Computed values

trigonal FrCu<sub>3</sub>O<sub>2</sub> (P-3m1) by r2SCAN -> electric field gradient (EFG) V<sub>zz</sub> at francium nuclei 0.48 ×10²¹ V/m², EFG asymmetry (Fr) 0.00, electric field gradient (EFG) V<sub>zz</sub> at copper nuclei -7.43 ×10²¹ V/m², EFG asymmetry (Cu) 0.01, unsigned quadrupole coupling constant (QCC) of Cu 39.5 MHz, highest nuclear quadrupole resonance frequency of copper 19.8 MHz